* CuPd (space group No. 156): HSEsol+SOC volume of the conventional unit cell (Z = 2) 52.53 Å³
* PrRhGe₃ (space group No. 107): r2SCAN volume of the conventional unit cell 195.8 Å³, number of formula units Z 2
* MgZnO2 (space group P-4m2): PET-OMAD-S (machine-learned potential) cell volume V (4 atoms) 47.47 Å³
* MnFeZn₄ (space group No. 71): r2SCAN volume of the unit cell 163.4 Å³, number of atoms in the cell 12
* MgLuPt2Al2 (space group P-3m1): LDA volume of the conventional unit cell (Z = 1) 101.1 Å³
* K2PdBr6 (space group I4/m): r2SCAN+rVV10 unit-cell volume (Z = 2) 523.3 Å³, volume per atom 29.07 Å³
* InGa₃Al₄N₈ (space group No. 8): r2SCAN conventional cell volume 364.3 Å³, number of formula units Z 2
* RbTcF₆ (space group No. 225): SevenNet-0 (machine-learned potential) unit cell volume 853.3 Å³, number of atoms in the cell 32
* ordered HfSn₀.₅Si₀.₅O₄ (space group No. 35): BEEF-vdW unit cell volume 275.2 Å³, number of atoms in the cell 24, volume per atom 11.46 Å³
* Ti₄Si₃Ge (space group No. 10): PBE unit cell volume 120.6 Å³, number of formula units Z 1, volume per atom 15.07 Å³
* B1 ZnO: PBE cell volume V (Z = 4) 81.00 Å³, volume per atom 10.12 Å³
* Mg2PN3 (space group Cmc21): PBEsol unit cell volume 259.4 Å³, number of atoms in the cell 24
* HAlO₂ (space group No. 36): MACE-MPA-0+D3(BJ) (machine-learned potential) cell volume (16 atoms) 128.1 Å³, volume per atom 8.007 Å³
* CaLaAsS (space group No. 160): r2SCAN+D3(BJ) conventional cell volume (hexagonal axes) 317.3 Å³, number of atoms in the cell 12
* LaPdO4 (space group P-1): PET-OMat-S (machine-learned potential) volume of the unit cell (6 atoms) 85.96 Å³, volume per atom 14.33 Å³
* MgZn₃Se₃Te (space group No. 156): r2SCAN volume of the unit cell 200.7 Å³, number of formula units Z 1